Computed values

ZrTa2C3 in P-3m1
functional: rev-vdW-DF2
density of electronic states g(E) within roughly 0.2 eV on either side of the Fermi level: 0.292 states/eV per atom

CdSe in P6_3/mmc
functional: revPBE+D3(BJ)
density of electronic states g(E) within roughly 0.2 eV on either side of the Fermi level: 0.013 states/eV per atom